{"compound": "cubic Ra2BiFeO6", "space_group": "Fm-3m, No. 225", "method": "r²SCAN+U", "effective mass of electrons [mₑ]": 0.21}
{"compound": "FeSe3O9", "space_group": "Cc", "method": "r²SCAN+U", "effective mass of electrons [mₑ]": 5.10}
{"compound": "trigonal SiSb4S7", "space_group": "P-3m1, No. 164", "method": "vdW-DF3-opt2", "remark": "doubtful: the gap is so narrow that the bands may be inverted", "effective mass of electrons [mₑ]": 0.21}
{"compound": "monoclinic RbAgOsBr6", "space_group": "C2, No. 5", "method": "r²SCAN+rVV10", "effective mass of electrons [mₑ]": 44.00}
{"compound": "monoclinic NaAg2AuCl8", "space_group": "P2/m, No. 10", "method": "r²SCAN+rVV10", "effective mass of electrons [mₑ]": 9.20}
{"compound": "tetragonal GaAl2P2As", "space_group": "I-4m2, No. 119", "method": "mTASK", "remark": "doubtful", "effective mass of electrons [mₑ]": 0.35}
{"compound": "tetragonal Na2LiInI4", "space_group": "I4/mmm, No. 139", "method": "MN15-L", "effective mass of electrons [mₑ]": 0.28}
{"compound": "tetragonal Mn2ZrGe4O12", "space_group": "P4/nbm, No. 125", "method": "r²SCAN+U", "effective mass of electrons [mₑ]": 0.41}
{"compound": "high-pressure clinoenstatite (MgSiO3)", "space_group": "C2/c, No. 15", "system": "applied [001]–[010] shear of +5.4%", "method": "DFT-r2SCAN", "effective mass of electrons [mₑ]": 0.42}
{"compound": "orthorhombic AgCr(SeO3)2", "space_group": "Pna21, No. 33", "method": "r²SCAN+U", "effective mass of electrons [mₑ]": 1.10}
{"compound": "hexagonal CdBr2", "space_group": "P63mc, No. 186", "method": "HSE06+D3", "effective mass of electrons [mₑ]": 0.29}
{"compound": "rhombohedral In3GaAs3Sb", "space_group": "R3m, No. 160", "method": "HISS", "effective mass of electrons [mₑ]": 0.04}
{"compound": "LiMoO2(AsO4)", "space_group": "P21", "method": "DFT-r2SCAN", "effective mass of electrons [mₑ]": 2.70}
{"compound": "Na2MgS2", "space_group": "Ibam", "method": "DFT-r2SCAN", "effective mass of electrons [mₑ]": 0.31}
{"compound": "rhombohedral Na2CoGaO4", "space_group": "R-3m, No. 166", "method": "r²SCAN+U", "effective mass of electrons [mₑ]": 2.30}
{"compound": "monoclinic Zn3SnF8", "space_group": "Cm, No. 8", "method": "DFT-r2SCAN", "effective mass of electrons [mₑ]": 0.99}
{"compound": "triclinic C14H12ClN5", "space_group": "P-1, No. 2", "method": "r²SCAN+rVV10", "effective mass of electrons [mₑ]": 14.00}
{"compound": "monoclinic CrP2O7", "space_group": "P21, No. 4", "method": "r²SCAN+U", "effective mass of electrons [mₑ]": 4.70}
{"compound": "tetragonal MgIn2ZrN4", "space_group": "I-42m, No. 121", "method": "DFT-PBEsol", "effective mass of electrons [mₑ]": 0.33}
{"compound": "SrHe2TiF6", "space_group": "Fm-3m", "method": "r²SCAN+D3(BJ)", "remark": "doubtful", "effective mass of electrons [mₑ]": 5.27}
{"compound": "tetragonal Na2MnAlS4", "space_group": "I-4, No. 82", "method": "DFT-r2SCAN", "effective mass of electrons [mₑ]": 17.00}
{"compound": "tetragonal HfTi2Pt4Sb4", "space_group": "I-42m, No. 121", "method": "BEEF-vdW", "effective mass of electrons [mₑ]": 0.82}
{"compound": "hexagonal K2Mn3V2O8(CO3)", "space_group": "P63/m, No. 176", "method": "r²SCAN+U", "effective mass of electrons [mₑ]": 8.00}
{"compound": "monoclinic Ga3AlN4", "space_group": "Pm, No. 6", "method": "DFT-r2SCAN", "effective mass of electrons [mₑ]": 0.23}
{"compound": "BiInO4", "space_group": "P2/c", "method": "DFT-r2SCAN", "effective mass of electrons [mₑ]": 0.14}
{"compound": "tetragonal Fr2PbF4", "space_group": "I4/mmm, No. 139", "method": "DFT-r2SCAN", "effective mass of electrons [mₑ]": 0.70}
{"compound": "monoclinic PS3F", "space_group": "Pc, No. 7", "system": "(100) biaxial strain, ε = +3.6%", "method": "r²SCAN+D3(BJ)", "effective mass of electrons [mₑ]": 1.36}
{"compound": "orthorhombic PbZnO2", "space_group": "Pmn21, No. 31", "method": "r²SCAN+rVV10", "effective mass of electrons [mₑ]": 0.69}
{"compound": "ScSbSe3", "space_group": "R3m", "method": "r²SCAN+rVV10", "effective mass of electrons [mₑ]": 0.88}
{"compound": "monoclinic NdYCl3", "space_group": "C2/m, No. 12", "method": "r²SCAN+rVV10", "effective mass of electrons [mₑ]": 1.80}
{"compound": "monoclinic Cs3NdSm2Te6", "space_group": "C2/m, No. 12", "method": "r²SCAN+rVV10", "effective mass of electrons [mₑ]": 0.47}
{"compound": "Rb2Cd2Se2S", "space_group": "C2/m", "method": "r²SCAN+rVV10", "effective mass of electrons [mₑ]": 0.25}